First-principles data

r2SCAN predicts that NdRu4Sb12 (Im-3) (remark: 4f levels left out) has a distance to the convex hull of 0.0 meV per atom, an electronic density of states at the Fermi level N(EF) of 0.51 per eV per atom, an unenhanced Sommerfeld coefficient γ of 20.2 mJ/(mol K²), a density of 8.22 g cm⁻³ and a formation energy with SOC of -0.370 eV per atom. r2SCAN gives Ti6Ni7 (R-3m) a distance to the convex hull of 50 meV per atom, a cohesive energy of the solid of 5.03 eV per atom, an electronic density of states at the Fermi level N(EF) of 0.88 per eV per atom, an unenhanced Sommerfeld coefficient γ of 26.9 mJ/(mol K²) and a density of 6.87 g cm⁻³.